Formula & Space group & Method & Result \\
\hline
Sr6AlMo3O14 & C2 & r²SCAN+U & n(Al 3p) per atom summed over filled states 0.6; occupied Al 3p band centre relative to the VBM -5.04 eV; n(Mo 4d) per atom summed over filled states 3.7; occupied Mo 4d band centre relative to the VBM -4.36 eV; n(O 2p) per atom summed over filled states 5.1; occupied O 2p band centre relative to the VBM -3.66 eV \\
RaRh4O8 & R-3m & HSE06 hybrid DFT & bandgap calculated with spin–orbit coupling (SOC) 0.00 eV \\
BaCu & R-3m & r²SCAN+rVV10 & energy per unit area required to peel a layer from the bulk 38.91 meV/Å^2 \\
Ag3CuPd2Sn2 & Amm2, #38 & rev-vdW-DF2 & electronic density of states near the Fermi level (within about 0.2 eV) 0.359 states/eV per atom \\
Ca2InPN4 & Pmn21, #31 & r2SCAN meta-GGA & lowest zone-center optical phonon frequency (negative if imaginary) 80.41 cm-1 \\
La2AuGa2 & C2/m, #12 & r2SCAN meta-GGA & g(E_F) 0.69 per eV per atom \\
SrMgIr2Ga2 & P-3m1 & r2SCAN meta-GGA & optical dielectric constant (real part, 633 nm) -2.5; dielectric loss factor ε″ at 633 nm wavelength 14 \\
KCe2Br8 & P-1, #2 & HSE06 hybrid DFT & calculated energy gap 0.00 eV \\